Computed values

Formula & Space group & Theory & Layer-to-layer distance in the crystal [angstrom] & Distance of closest approach between atoms of different layers [angstrom] \\
\hline
C14H9CuNO5 & P21 & r2SCAN+rVV10 & 7.97 & 2.14 \\
monoclinic NbV2Te6 & No. 12 & r2SCAN+rVV10 & 6.57 & 3.65 \\